DFT results

monoclinic zirconia (P2_1/c), calcium–calcium complex (Ca(Zr)–Ca(Zr)); PBE0 (remark: the host may rearrange around Ca_Zr–Ca_Zr(-1); the host may rearrange around Ca_Zr(0)); pair binding energy (Ca(Zr)[-] + Ca(Zr)[0] → (Ca(Zr)-Ca(Zr))[-], positive = bound) 1.12 eV